First-principles data

* La2PdSiO6 in I4mm: DFT-r2SCAN conventional cell volume 244.8 Å³, number of formula units Z 2
* B$_{2}$Rh in Pmmn: SG4 unit cell volume 54.07 Å³, number of atoms in the cell 6
* CoCu$_{2}$Ni$_{2}$ in I4mm: EAM (force field) unit cell volume 113.0 Å³, number of atoms in the cell 10
* Ge$_{2}$Si$_{2}$TaZr in C2: optB88-vdW conventional cell volume 202.0 Å³, number of atoms in the cell 12
* FeGaMg in I4mm: DFT-PBEsol (remark: not the ground state) cell volume 85.95 Å³, number of formula units Z 2, volume per atom 14.33 Å³
* Pt4PdNi3Si8 in Pm: DFT (LDA) unit cell volume 216.4 Å³, number of atoms in the cell 16
* Al$_{4}$BaLa in F$\bar{4}$3m: DFT-r2SCAN unit cell volume 569.3 Å³, number of atoms in the cell 24, volume per atom 23.72 Å³
* AcKPbSe$_{4}$Sn in I$\bar{4}$m2: DFT-r2SCAN unit cell volume 491.8 Å³, number of formula units Z 2
* B$_{3}$Ru in P$\bar{3}$m1: DFT-r2SCAN unit cell volume 66.16 Å³, number of formula units Z 2, volume per atom 8.270 Å³
* RbHgBiBr3Cl3 in P1: DFT-r2SCAN unit cell volume (9 atoms) 332.2 Å³
* BaPtO3 in P63/mmc: LDA+SOC cell volume V (10 atoms) 144.9 Å³
* Ga$_{2}$Y$_{9}$Zn in Cmmm: HISS volume of the unit cell 692.6 Å³, number of formula units Z 2
* B$_{2}$Ir$_{2}$RhSc in Cmmm: r2SCAN+D3(BJ)-ATM unit cell volume (Z = 2) 152.2 Å³, volume per atom 12.68 Å³
* HfN$_{4}$Ti$_{2}$ in C2/m: DFT-r2SCAN unit cell volume 181.9 Å³, number of formula units Z 2
* ordered Hg$_{0.5}$Cd$_{0.5}$S$_{0.75}$Te$_{0.25}$ in Cm: Stillinger-Weber (force field) cell volume 431.1 Å³, number of atoms in the cell 16, volume per atom 26.95 Å³
* NbOsRh$_{2}$ in C2/m: PET-OMAD-S (machine-learned potential) volume of the conventional unit cell 114.6 Å³, number of atoms in the cell 8
* B$_{2}$Ir$_{2}$LuN in I4/mmm: DFT-HSE06 cell volume V (12 atoms) 144.0 Å³
* BiClS in P2$_{1}$/m: SCAN+rVV10 conventional cell volume 168.9 Å³, number of formula units Z 2
* GeO$_{4}$Si in C222$_{1}$: DFT-PBEsol unit-cell volume 351.4 Å³, number of formula units Z 4, volume per atom 14.64 Å³
* Mg$_{2}$NaSb$_{3}$Zn$_{2}$ in R$\bar{3}$m: r2SCAN+rVV10 cell volume V (hexagonal axes) 628.6 Å³, number of atoms in the cell 24, volume per atom 26.19 Å³
* cubic Na$_{3}$SbSe$_{4}$: DFT-PBE cell volume 431.1 Å³, number of formula units Z 2
* ilmenite NiTiO3 in R-3: rigid-ion Morse (force field) conventional cell volume (hexagonal axes) 311.8 Å³, number of atoms in the cell 30
* ordered In$_{0.5}$Ga$_{0.5}$S in R3m: MACE-MPA-0+D3(BJ) (machine-learned potential) cell volume V (hexagonal axes) 291.3 Å³, number of atoms in the cell 12, volume per atom 24.28 Å³
* Co$_{2}$FeGa in Cmmm: DFT-PBEsol volume of the unit cell 182.4 Å³, number of atoms in the cell 16